{"compound": "orthorhombic AgHg2BS4", "space_group": "Pmn21", "system": "sulfur on the mercury site, at the allowed chemical potentials that minimize its formation energy", "method": "r²SCAN with HSE06 band edges", "remark": "further charges may be stable", "defect formation energy ΔH_D,q (q = +3, E_F = E_V) [eV]": 0.87, "defect formation energy ΔH_D,q (q = +2, E_F = E_V) [eV]": 0.46, "defect formation energy ΔH_D,q (q = +1, E_F = E_V) [eV]": 0.70, "defect formation energy ΔH_D,q (q = 0, E_F = E_V) [eV]": 1.43}
{"compound": "ZnInGaO4", "space_group": "R3m", "system": "interstitial Li, in the growth that favours it most", "method": "r²SCAN with HSE06 band edges", "defect formation energy ΔH_D,q (q = +1, E_F = E_V) [eV]": -1.70, "defect formation energy ΔH_D,q (q = 0, E_F = E_V) [eV]": 1.28}
{"compound": "hexagonal Cs3B6H12Se4Br", "space_group": "P63mc", "system": "boron on the selenium site, 6c site (0.23, 0.77, 0.6), in equilibrium with the host's decomposition products", "method": "r²SCAN with HSE06 band edges", "defect formation energy ΔH_D,q (q = +1, E_F = E_V) [eV]": 0.43, "defect formation energy ΔH_D,q (q = 0, E_F = E_V) [eV]": 2.40, "defect formation energy ΔH_D,q (q = -1, E_F = E_V) [eV]": 5.77, "defect formation energy ΔH_D,q (q = -2, E_F = E_V) [eV]": 11.43, "defect formation energy ΔH_D,q (q = -3, E_F = E_V) [eV]": 17.37}
{"compound": "rhombohedral ZrNBr", "space_group": "R-3m", "system": "native zirconium interstitial, at the allowed chemical potentials that minimize its formation energy", "method": "r²SCAN+rVV10 with HSE06 band edges", "remark": "further charges may be stable", "defect formation energy ΔH_D,q (q = +4, E_F = E_V) [eV]": -4.00, "defect formation energy ΔH_D,q (q = +3, E_F = E_V) [eV]": -3.12, "defect formation energy ΔH_D,q (q = +2, E_F = E_V) [eV]": -1.11}